Computed values

r²SCAN+rVV10 run on C₂H₆ClCuN₇ (P2₁/c, monoclinic) finished: principal component of the electric field gradient at the copper site = -9.79 ×10²¹ V/m², EFG asymmetry parameter η at the Cu site = 0.17, magnitude of the Cu quadrupole coupling constant = 52.1 MHz, max. NQR freq. (Cu) = 26.2 MHz, principal component of the electric field gradient at the chlorine site = 33.1 ×10²¹ V/m², EFG asymmetry parameter η at the Cl site = 0.10
r²SCAN run on Al₄AuAg₃Sr₂ (P-4m2, tetragonal) finished: absorption cross section per particle volume (C_abs/V) for a small sphere immersed in water, 400 to 700 nm = 29 μm²/μm³, absorption cross section per particle volume (C_abs/V) for a small sphere immersed in water, 700 to 1350 nm = 4.3 μm²/μm³
r²SCAN run on FeTa₂B₂ (Immm, orthorhombic) finished: absorption cross section per particle volume (C_abs/V) for a small sphere immersed in water, 400 to 700 nm = 14 μm²/μm³, absorption cross section per particle volume (C_abs/V) for a small sphere immersed in water, 700 to 1350 nm = 5.2 μm²/μm³
r²SCAN run on Sn₂Ni₂ZrSc (R3m, rhombohedral) finished: avg. Im ε_inter for λ from 800 to 2500 nm = 8.8
r²SCAN run on Cu₃MgSc₂ (P-3m1, trigonal) finished: reflectivity (450 nm) = 36 %, reflectivity (550 nm) = 44 %, reflectivity (633 nm) = 59 %, reflectivity (650 nm) = 60 %
HSE06 run on Sn₂BiKF₈ (P2/m, monoclinic) finished: computed minimum direct band gap = 4.05 eV, computed band-gap energy (incl. SOC) = 3.30 eV, computed lowest direct bandgap including spin-orbit interaction = 3.30 eV
r²SCAN run on InHo₂Ge₂ (P4/mbm, tetragonal) finished: principal component of the electric field gradient at the indium site = -7.49 ×10²¹ V/m², EFG asymmetry parameter η at the In site = 0.00, magnitude of the In quadrupole coupling constant = 140 MHz, max. NQR freq. (In) = 23.3 MHz, principal component of the electric field gradient at the germanium site = -11.4 ×10²¹ V/m², EFG asymmetry parameter η at the Ge site = 0.16
r²SCAN with spin–orbit coupling run on In₂TlRbBr₄ (P2/m, monoclinic) finished: SOC-induced valence-band spin splitting = 0.00 meV, valence-band spin-splitting constant = 0.00 eV Å, conduction-band spin splitting = 0.00 meV, k-linear conduction-band spin-splitting coefficient = 0.00 eV Å